DFT results

crystal	symmetry	system	method	remark	result
Ag5Te6	C2/m	-	r²SCAN+rVV10	-	states at Fermi level with spin-orbit coupling 0.53 per eV per atom
Pt3Ni3Cd2	Pmmm, #47	-	DFT (r2SCAN)	-	longitudinal speed of sound in a polycrystal 4.340 km/s; transverse speed of sound in a polycrystal 2.120 km/s; elastic Debye temperature 290.6 K
MgGa2GeN4	Pmm2, #25	-	DFT (PBEsol)	doubtful: it relaxed to a cell whose proportions differ from the given one's by over 8%	volume 11.6 Å³ per atom
Zn3Al2Se6	R3, #146	-	DFT (r2SCAN)	-	mean on site force constant (Zn) 100 N/m; mean on site force constant (Al) 167 N/m; mean on site force constant (Se) 137 N/m
C2H4AgN5O5	Cc, #9	-	r²SCAN and r²SCAN+rVV10	signs depend on the cell's orientation	electrons' part of the Pockels coefficient (r11) 1.49 pm/V; electrons' part of the Pockels coefficient (r53) 0.59 pm/V; electrons' part of the Pockels coefficient (r42) -0.47 pm/V; electrons' part of the Pockels coefficient (r51) 0.61 pm/V; electrons' part of the Pockels coefficient (r31) 0.70 pm/V; electrons' part of the Pockels coefficient (r33) -0.53 pm/V
Nb6TaMo	Cmcm, #63	-	DFT-LDA	doubtful: it includes the strain energy of another functional's geometry	energy of mixing from Nb3Mo and Nb3Ta in the I4/mmm structure 1.782 meV/atom
P63/mmc Nb2GaC(10-10) on F-43m CdTe(110)	-	-	r²SCAN+rVV10	this method failed a lab check: work of separation	work of separation 0.83 J/m²
PbTaSe2	P-6m2, #187	-	OFR2	-	energy of formation -0.72 eV per atom
U2NiZnSn2	P-6m2, #187	+3% (0001) biaxial strain	DFT (PBEsol)	-	strain normal to the (0001) plane -3.148 %
cubic FeSi(100) on TiO2(100) [P4_2/mnm]	-	-	r²SCAN+rVV10	-	work of separation 1.32 J/m²; shortest distance across 1.77 Å; interface dipole -0.737 eV
yttrium(III) selenide	C2/m, #12	+3% (001) biaxial strain	DFT (r2SCAN)	-	lowest optical phonon at the zone centre (negative if imaginary) 69.99 cm⁻¹
Hf2NbB2	P4/mbm	-	DFT (r2SCAN)	-	electrons per atom (filled shells, Hf 5d) 2.9; band centre from the Fermi level (filled shells, Hf 5d) -2.05 eV; electrons per atom (filled shells, Nb 4d) 4.2; band centre from the Fermi level (filled shells, Nb 4d) -1.55 eV; electrons per atom (filled shells, B 2p) 2.6; band centre from the Fermi level (filled shells, B 2p) -2.63 eV
Sc11Si10	I4/mmm, #139	-	DFT (r2SCAN)	-	electrons per atom (filled shells, Sc 3d) 1.9; band centre from the Fermi level (filled shells, Sc 3d) -2.00 eV; electrons per atom (filled shells, Si 3p) 3.2; band centre from the Fermi level (filled shells, Si 3p) -2.76 eV
TlCaSbI6	P312, #149	-	r²SCAN+rVV10	-	mean electron mass 0.70 electron masses
MgIrO4	P2/c, #13	-	DFT (r2SCAN)	-	net moment 0.00 μB per atom
zinc-blende InAs	F-43m	interstitial In, in the growth that favours it most	r²SCAN+rVV10 with HSE06 band edges	further charges may be stable	formation energy with Fermi level at valence band top (charge +3) 1.99 eV; formation energy with Fermi level at valence band top (charge +2) 1.43 eV
Ag2InBi2	P21/m	-	r²SCAN+rVV10	-	plasma frequency 5.26 eV; rms Fermi velocity 9.04 ×10⁵ m/s; resistivity times mean free path 17.0 ×10⁻¹⁶ Ω m²; lowest plasma frequency 4.76 eV; highest plasma frequency 5.75 eV; resistivity times mean free path along best axis 14.6 ×10⁻¹⁶ Ω m²
LaY3O6	Ia-3	electrons	HSE06 + spin-orbit coupling	-	Seebeck coefficient at 600 K (doping 1e+18 per cm³) -514 μV/K; Seebeck coefficient at 600 K (doping 1e+19 per cm³) -319 μV/K; Seebeck coefficient at 600 K (doping 1e+20 per cm³) -149 μV/K; Seebeck coefficient at 600 K (doping 1e+21 per cm³) -58 μV/K
MgPd2Zn2Ga2	R-3m, #166	-	DFT (r2SCAN)	-	bulk modulus 103 GPa
C16H18Cs2N4O12V2	P-1	-	r²SCAN+rVV10	-	energy above hull 184 meV/atom; cohesive energy 4.99 eV/atom; density 2.34 g/cm³
RbScS2	R-3m, #166	-	DFT (r2SCAN)	-	mean electron mass 0.72 electron masses
Ti4MoWC4	Pm, #6	+0.75% (001) biaxial strain	DFT (PBEsol)	-	lowest optical phonon at the zone centre (negative if imaginary) 130.3 cm⁻¹
MgCdTe2	Cm, #8	V(Cd) defect, on the 2a site, fractional coordinates 0.75, 0, 0.25	r²SCAN+rVV10 with HSE06 band edges	-	zero phonon line (electron capture at charge -1) 1.21 eV; relaxation energy (electron capture at charge -1) 0.39 eV; mean phonon energy (electron capture at charge -1) 23 meV; lower bound on the Huang Rhys factor (electron capture at charge -1) 17.0; classical barrier to nonradiative capture (electron capture at charge -1) 0.43 eV; emission peak if radiative (electron capture at charge -1) 0.82 eV
ZrRu3Ga2	P-3m1	-	DFT (r2SCAN)	-	volume 14.7 Å³ per atom
La2MgNiO6	R-3, #148	-	perturbation theory (r²SCAN+U)	-	electronic permittivity, as AMSET was given it 6.0
TaVRu	I4mm, #107	-	r²SCAN + spin-orbit coupling	-	magnetic anisotropy constant -2.15 MJ/m³; magnetic anisotropy energy -0.60 meV per magnetic atom
HoBi2O4I	P4/mmm	at 300 K	DFT (r2SCAN)	-	lattice thermal conductivity within one 100 nm grain (a) 5.8 W/(m K); lattice thermal conductivity within one 100 nm grain (b) 5.8 W/(m K); lattice thermal conductivity within one 100 nm grain (c) 0.81 W/(m K)
glassy In19Ge27Te54	-	-	DFT (r2SCAN)	a learned potential made the glass	static dielectric constant 25.295
PdSeBr3	C2/c	-	r²SCAN+rVV10	-	mean Bader basin volume (Pd) 19.6 Å³; mean Bader basin volume (Se) 23.7 Å³; mean Bader basin volume (Br) 35.1 Å³
Ti4Ta2Nb2Mo	P-1	-	DFT (r2SCAN)	-	interband ε2 (3 eV) 18; interband ε2 (5 eV) 13
Ca4O3(OH)2	P-3m1, #164	-	hybrid DFT (HSE06)	-	theoretical least direct gap 5.97 eV; theoretical band gap with spin-orbit coupling 5.78 eV
Li3CeZr2S6	C2/m, #12	-	DFT (r2SCAN)	-	nearest neighbours (Li–S) 2.55 Å; nearest neighbours (Zr–S) 2.62 Å; nearest neighbours (Ce–S) 2.79 Å